Computed values

r2SCAN+rVV10 run on Nb5Si3(110) [I4/mcm] on a MoB2(01-12) [R-3m] substrate, coincidence cell 2 finished: work of separation = 5.15 J/m², shortest distance across = 2.18 Å, contact potential = -0.211 eV